formula  space group  functional  extinction ratio of the wire-grid polarizer at 365 nm [dB]  transmittance of the wire-grid polarizer at 365 nm [%]
rhombohedral Na₅Ag₂Tl₅  #166  Meep, on r²SCAN  19.5  65